- PaPm3Rb3S8 (space group R-3m, no. 166): r2SCAN+rVV10 shifted to the HSE06 gap refractive index at 589 nm (across c) 2.17, refractive index at 589 nm (along c) 2.02
- W2CoLa2Sr2O12 (space group R-3m, no. 166), (0001) surface plane, top layer Sr, then 3 O, from the bulk band edges: r2SCAN+U surface ionization energy 4.20 eV
- M-TaDyO4, at a temperature of 300 K: r2SCAN lattice thermal conductivity (a) 6.8 W/(m K), lattice thermal conductivity (b) 4.4 W/(m K), lattice thermal conductivity (c) 6.6 W/(m K)
- WCr2F8 (space group P-1, no. 2): HSE06 sizes of the largest moments within atomic spheres (Cr) 3.15 μB, sizes of the largest moments within atomic spheres (W) 0.89 μB
- Tb3Si2O6Cl5 (space group C2/m, no. 12): r2SCAN bulk over shear modulus 1.95, longitudinal sound speed 4.81 km/s, transverse sound speed 2.65 km/s, mean sound speed 2.96 km/s, Debye temperature 327 K, minimum lattice thermal conductivity 0.78 W/(m K)
- GaBiSe3 (space group Ama2, no. 40): HSE06 + spin-orbit coupling undoped Seebeck coefficient (900 K) -310 μV/K
- OsScB2 (space group Pnma, no. 62): r2SCAN field gradient Vzz (Sc) 1.31 ×10²¹ V/m², field gradient's asymmetry (Sc) 0.70, quadrupole coupling size (Sc) 6.98 MHz, highest NQR line (Sc) 1.42 MHz, field gradient Vzz (B) -0.57 ×10²¹ V/m²
- In2ZnTeSe3 (space group P1, no. 1): HSE06 calculated least direct gap 1.66 eV, calculated band gap with spin-orbit coupling 1.54 eV, calculated least direct gap with spin-orbit coupling 1.54 eV
- In3Se4 (space group P-43m, no. 215), Al_In center, with 4.17% aluminum: PBEsol lattice constant a 5.937 Å, mean distance from the doped site to its 4 nearest neighbours 2.417 Å, change in volume per atom -0.750 %
- EuAg2SnSe4 (space group I222): r2SCAN+rVV10 mean Bader basin volume (Ag) 21.6 Å³, mean Bader basin volume (Eu) 22.2 Å³, mean Bader basin volume (Sn) 19.2 Å³, mean Bader basin volume (Se) 30.7 Å³
- MnRbP (space group P4/nmm, no. 129): r2SCAN+rVV10 nearest neighbours (Mn–P) 2.50 Å, nearest neighbours (Rb–P) 3.37 Å
- BaLaAgSe2S (space group Cmcm), S vacancy, in the growth that favours it most: r2SCAN+rVV10 with HSE06 band edges (remark: further charges may be stable) formation energy with Fermi level in mid gap 2.54 eV